First-principles data

calcite-type VBO<sub>3</sub> by PET-OMat corrected by r2SCAN, by classical dynamics at 300 K => linear thermal expansivity at 300 K by molecular dynamics using an interatomic potential corrected by density functional theory 8.2 ppm/°C